We ran r²SCAN+rVV10 with HSE06 band edges on AlSb(110) (F-43m) with a RbNdS2(10-14) (R-3m) overlayer (remark: 4f levels left out) and found that its VBO (RbNdS2 relative to AlSb) is -1.64 eV and its CBO (RbNdS2 relative to AlSb) is -0.12 eV.

We ran HSE06 hybrid DFT on monoclinic C13H13NO5 (Pc, monoclinic) and found that its calculated minimum direct band gap is 3.69 eV and its calculated E_g^SOC is 3.65 eV.

When rhombohedral Ti2AgAl3 (R-3m, rhombohedral) is calculated with TPSS, the net magnetic moment μ is 0.2 μB per atom.

We ran r²SCAN+rVV10 on Ca2SnAs2 (P4/mbm) and found that its E_form is -0.9 eV atom⁻¹.